Simulation summary

In$_3$AlP$_2$N$_2$ (Pmm2) by SOGGA -> cell volume 146.7 Å³, number of formula units Z 1, volume per atom 18.33 Å³
AuAgIn$_4$ (P4/mmm) by DFT-HSE06 -> cell volume (6 atoms) 144.4 Å³
Na6HgF8 (Fm-3m) by DFT-r2SCAN -> cell volume (60 atoms) 816.0 Å³
Re$_2$GaC (R3m) by HISS -> cell volume (hexagonal axes) 145.4 Å³, number of formula units Z 3, volume per atom 12.12 Å³
α-quartz SiO2 (P3121) by DFT-PBEsol -> cell volume (Z = 3) 115.5 Å³
ZrVSi (P-62m) by DFT-r2SCAN -> cell volume (Z = 3) 149.7 Å³
barium orthostannate (Ba$_2$SnO$_4$) (Fddd) by r²SCANh -> cell volume (56 atoms) 1124 Å³
Ti2Co3Cu (R-3m) by PET-OMat-S (machine-learned potential) -> cell volume (hexagonal axes) 226.2 Å³, number of formula units Z 3
HfTaPd$_6$ (P4/mmm) by DFT-PBEsol -> cell volume (8 atoms) 122.1 Å³, volume per atom 15.26 Å³
SnGe3Te4 (Cmmm) by MACE-MPA-0 (machine-learned potential) -> cell volume (16 atoms) 454.7 Å³
indium antimonate (InSbO$_4$) (Cmcm) by DFT-HSE06 -> cell volume 352.8 Å³, number of formula units Z 4
CaPbTi$_2$O$_6$ (P4mm) by r²SCAN+rVV10 -> cell volume 120.0 Å³, number of atoms in the cell 10, volume per atom 12.00 Å³
Cd2ZnCl6 (C2/m) by PET-OMat-S+D3(BJ) (machine-learned potential) -> cell volume 430.0 Å³, number of formula units Z 2, volume per atom 23.89 Å³
Mg$_3$BeN$_2$O (P4/mmm) by AM05 -> cell volume 71.69 Å³, number of atoms in the cell 7
Ni$_2$CuSn (Fm-3m) by PET-OMat-S (machine-learned potential) -> cell volume 212.8 Å³, number of formula units Z 4
Al$_2$GaP$_3$Ge$_3$S$_3$ (P31m) by PET-OMat-S+D3(BJ) (machine-learned potential) -> cell volume (12 atoms) 253.0 Å³
Ru$_4$Zn$_2$SnGe (P4/mmm) by optB88-vdW -> cell volume 116.4 Å³, number of formula units Z 1
Mn$_3$GeB (Pm-3m) by DFT-r2SCAN -> cell volume 69.00 Å³, number of formula units Z 1
niobium phosphide (NbP) (Fm-3m) by DFT-PBEsol -> cell volume 126.5 Å³, number of atoms in the cell 8, volume per atom 15.82 Å³
Bi$_2$ScS$_4$Br (Pnma) by r²SCAN+rVV10 -> cell volume 816.0 Å³, number of atoms in the cell 32
Lu$_3$BiV$_4$O$_{16}$ (P-4m2) by DFT-r2SCAN -> cell volume (Z = 1) 315.1 Å³
ZnPdF6 (R-3) by r²SCAN+rVV10 -> cell volume (hexagonal axes, Z = 3) 280.3 Å³, volume per atom 11.68 Å³
bixbyite yttrium oxide by DFT-PBEsol -> cell volume 1171 Å³, number of atoms in the cell 80
CuZn (R-3m) by DFT-PBEsol -> cell volume (hexagonal axes, 6 atoms) 73.19 Å³
PbSbAsO$_6$ (P312) by PET-MAD-S 1.6 (machine-learned potential) -> cell volume 124.2 Å³, number of formula units Z 1, volume per atom 13.80 Å³
SnGe (R-3m) by DFT-PBE -> cell volume (hexagonal axes, 12 atoms) 367.7 Å³
potassium trifluoroargentate(II) (KAgF$_3$) (Pnma) by DFT-PBEsol -> cell volume 315.2 Å³, number of formula units Z 4
LaNiSi (I4$_1$md) by PET-OMat-S (machine-learned potential) -> cell volume 244.5 Å³, number of formula units Z 4
Nb$_3$Rh$_2$Ir (P4/mmm) by DFT-r2SCAN -> cell volume (Z = 1) 94.20 Å³
ZnNi$_2$O$_4$ (P4$_1$22) by r²SCAN+U -> cell volume (28 atoms) 275.2 Å³
Pt2TiO6 (P2/m) by DFT-HSE06 -> cell volume (Z = 2) 294.1 Å³, volume per atom 16.34 Å³
LaPO4 (P21/c) by MACE-MPA-0 (a learned potential that was trained on PBE), at its own relaxed structure and not DFT's -> cell volume (Z = 4) 315.6 Å³